Computed values

compound, symmetry, system, method, volume [A^3/atom]
H1 K1 Na1 P1, P3m1, uniaxial [112̄0] strain of +1.5%, hybrid DFT (HSE06), 23.4
In2 Lu4 Se7, P2₁/m, -, r2SCAN+rVV10, 26.5
Ba1 F8 In2, C2/m, -, DFT (r2SCAN), 12.9
C10H14O4Pd, P-1, -, r2SCAN+rVV10+SOC, 8.8